First-principles data

Ho [Fm-3m]
functional: r2SCAN
mean Bader atomic volume of holmium: 30.7 Å3

Ag7Al3 [C2/m]
functional: r2SCAN
mean Bader atomic volume of silver: 18.6 Å3
mean Bader atomic volume of aluminum: 11.7 Å3

CsAuI2Cl [I4/mmm]
functional: r2SCAN+rVV10
mean Bader atomic volume of cesium: 40.6 Å3
mean Bader atomic volume of gold: 22.4 Å3
mean Bader atomic volume of iodine: 44.2 Å3
mean Bader atomic volume of chlorine: 33.1 Å3

TiOsP [P-62m]
functional: r2SCAN
mean Bader atomic volume of titanium: 9.4 Å3
mean Bader atomic volume of osmium: 17.3 Å3
mean Bader atomic volume of phosphorus: 14.9 Å3

SrY4Pd5 [P4/mmm]
functional: r2SCAN
mean Bader atomic volume of strontium: 19.7 Å3
mean Bader atomic volume of yttrium: 15.4 Å3
mean Bader atomic volume of palladium: 28.2 Å3

A15 Nb3Al [Pm-3n]
functional: r2SCAN
mean Bader atomic volume of niobium: 18.1 Å3
mean Bader atomic volume of aluminum: 15.5 Å3

Rh3Ir2Pt4 [C2/m]
functional: r2SCAN
mean Bader atomic volume of rhodium: 13.2 Å3
mean Bader atomic volume of iridium: 14.7 Å3
mean Bader atomic volume of platinum: 15.4 Å3

PbCPH6Br3 [Pm]
functional: r2SCAN+rVV10
mean Bader atomic volume of lead: 25.1 Å3
mean Bader atomic volume of carbon: 13.9 Å3
mean Bader atomic volume of phosphorus: 8.6 Å3
mean Bader atomic volume of hydrogen: 7.7 Å3
mean Bader atomic volume of bromine: 39.7 Å3

Na2LaCeTi4O12 [C2]
functional: r2SCAN+U
mean Bader atomic volume of sodium: 8.1 Å3
mean Bader atomic volume of lanthanum: 17.2 Å3
mean Bader atomic volume of cerium: 16.7 Å3
mean Bader atomic volume of titanium: 6.6 Å3
mean Bader atomic volume of oxygen: 12.7 Å3

C10H12ClF6N4OPPtS [P-1]
functional: r2SCAN+rVV10
mean Bader atomic volume of platinum: 21.2 Å3
mean Bader atomic volume of carbon: 9.5 Å3
mean Bader atomic volume of phosphorus: 2.1 Å3
mean Bader atomic volume of oxygen: 18.6 Å3
mean Bader atomic volume of nitrogen: 13.5 Å3
mean Bader atomic volume of hydrogen: 5.6 Å3

HfRh6As4 [P-6m2]
functional: r2SCAN
mean Bader atomic volume of hafnium: 14.1 Å3
mean Bader atomic volume of rhodium: 15.8 Å3
mean Bader atomic volume of arsenic: 14.7 Å3

Ba3La2Cr2Ti3O15 [Cmmm]
functional: r2SCAN+U
mean Bader atomic volume of barium: 20.1 Å3
mean Bader atomic volume of lanthanum: 17.7 Å3
mean Bader atomic volume of chromium: 7.3 Å3
mean Bader atomic volume of titanium: 6.8 Å3
mean Bader atomic volume of oxygen: 11.8 Å3

ScPd6Ag [P4/mmm]
functional: r2SCAN
mean Bader atomic volume of scandium: 9.7 Å3
mean Bader atomic volume of palladium: 16.7 Å3
mean Bader atomic volume of silver: 15.1 Å3

La4AsTe3 [Cmmm]
functional: r2SCAN+rVV10
mean Bader atomic volume of lanthanum: 24.4 Å3
mean Bader atomic volume of arsenic: 36.4 Å3
mean Bader atomic volume of tellurium: 42.5 Å3

PdTi3S6 [R-3]
functional: r2SCAN
mean Bader atomic volume of palladium: 15.7 Å3
mean Bader atomic volume of titanium: 8.9 Å3
mean Bader atomic volume of sulfur: 23.1 Å3

Nb3MnRh4 [Pmma]
functional: r2SCAN
mean Bader atomic volume of niobium: 13.4 Å3
mean Bader atomic volume of manganese: 11.3 Å3
mean Bader atomic volume of rhodium: 17.6 Å3

Mn(H2PO2)2 [R-3]
functional: r2SCAN
mean Bader atomic volume of manganese: 10.0 Å3
mean Bader atomic volume of hydrogen: 10.8 Å3
mean Bader atomic volume of phosphorus: 4.9 Å3
mean Bader atomic volume of oxygen: 17.3 Å3

TlAlO2 [R32]
functional: r2SCAN
mean Bader atomic volume of thallium: 24.6 Å3
mean Bader atomic volume of aluminum: 3.5 Å3
mean Bader atomic volume of oxygen: 15.7 Å3

Li7FeN4 [P21/m]
functional: r2SCAN
mean Bader atomic volume of lithium: 3.0 Å3
mean Bader atomic volume of iron: 9.1 Å3
mean Bader atomic volume of nitrogen: 19.3 Å3

TaNbPt [Fmm2]
functional: r2SCAN
mean Bader atomic volume of tantalum: 16.1 Å3
mean Bader atomic volume of niobium: 15.4 Å3
mean Bader atomic volume of platinum: 19.1 Å3

Ta2NiGe [P-1]
functional: r2SCAN
mean Bader atomic volume of tantalum: 15.2 Å3
mean Bader atomic volume of nickel: 13.4 Å3
mean Bader atomic volume of germanium: 16.8 Å3

SrCu2Sb2 [C2/m]
functional: r2SCAN
mean Bader atomic volume of strontium: 19.7 Å3
mean Bader atomic volume of copper: 16.3 Å3
mean Bader atomic volume of antimony: 30.6 Å3

TlV5S8 [Cm]
functional: r2SCAN
mean Bader atomic volume of thallium: 26.9 Å3
mean Bader atomic volume of vanadium: 9.5 Å3
mean Bader atomic volume of sulfur: 22.7 Å3

Cs4AuH2Cl [P2/m]
functional: r2SCAN+rVV10
mean Bader atomic volume of cesium: 41.1 Å3
mean Bader atomic volume of gold: 47.9 Å3
mean Bader atomic volume of hydrogen: 21.3 Å3
mean Bader atomic volume of chlorine: 39.1 Å3

SnIr2Te6 [C2/m]
functional: r2SCAN+rVV10
mean Bader atomic volume of tin: 23.2 Å3
mean Bader atomic volume of iridium: 20.9 Å3
mean Bader atomic volume of tellurium: 30.1 Å3

Li2LaCeS4 [P2/m]
functional: r2SCAN
mean Bader atomic volume of lithium: 4.2 Å3
mean Bader atomic volume of lanthanum: 20.7 Å3
mean Bader atomic volume of cerium: 20.1 Å3
mean Bader atomic volume of sulfur: 33.6 Å3

Ba4Mn3ThO12 [R-3m]
functional: r2SCAN+U
mean Bader atomic volume of barium: 22.9 Å3
mean Bader atomic volume of manganese: 6.6 Å3
mean Bader atomic volume of thorium: 16.9 Å3
mean Bader atomic volume of oxygen: 13.2 Å3

CoTiSe4 [P2/m]
functional: r2SCAN+rVV10
mean Bader atomic volume of cobalt: 10.3 Å3
mean Bader atomic volume of titanium: 9.3 Å3
mean Bader atomic volume of selenium: 25.7 Å3

Y2MgBi [P4/mmm]
functional: r2SCAN+rVV10
mean Bader atomic volume of yttrium: 21.2 Å3
mean Bader atomic volume of magnesium: 25.7 Å3
mean Bader atomic volume of bismuth: 41.7 Å3

Ta3W [Cm]
functional: r2SCAN
mean Bader atomic volume of tantalum: 16.7 Å3
mean Bader atomic volume of tungsten: 19.6 Å3

CsLi2TaSe4 [Ama2]
functional: r2SCAN+rVV10
mean Bader atomic volume of cesium: 40.7 Å3
mean Bader atomic volume of lithium: 3.8 Å3
mean Bader atomic volume of tantalum: 16.1 Å3
mean Bader atomic volume of selenium: 44.6 Å3

NbNiB3 [Cmcm]
functional: r2SCAN
mean Bader atomic volume of niobium: 10.9 Å3
mean Bader atomic volume of nickel: 9.8 Å3
mean Bader atomic volume of boron: 7.8 Å3